Calculated properties

Within HSE, Ti3Co2Ir3 intermetallic [P-62m, #189] is found to have an incompressibility of 253 GPa. LaBi3S6 [P21/m] was studied in r2SCAN+rVV10, where its incompressibility equals 47 GPa. Within r²SCAN, CaAg2Sc2V2SiO12 [I41/acd] is found to have an incompressibility of 114 GPa. Within PET-OMat-S (machine-learned potential), ordered AlP0.8Sb0.2 [I-4m2, #119] is found to have an incompressibility of 73 GPa. Within r²SCAN, MgNi6Si4 (magnesium nickel silicide) [P-6m2, #187] is found to have an incompressibility of 180 GPa. Within GGA-PBEsol, ScC [R-3c] is found to have an incompressibility of 148 GPa. Hg4TeSe3 [R3m] was studied in r2SCAN+rVV10, where its incompressibility equals 50 GPa. Hf6N (hafnium nitride) [P-31m, #162] was studied in r²SCAN, where its incompressibility equals 133 GPa. Ni3In2Ga intermetallic [P-6m2, #187] was studied in GGA-PBEsol, where its incompressibility equals 128 GPa. Within r²SCAN, YPdSi (yttrium palladium silicide) [Pmmn, #59] is found to have an incompressibility of 118 GPa. LuIrCu intermetallic [Imma, #74] was studied in r²SCAN, where its incompressibility equals 166 GPa. Pd2ZnIn2 [Immm] was studied in r²SCAN, where its incompressibility equals 109 GPa.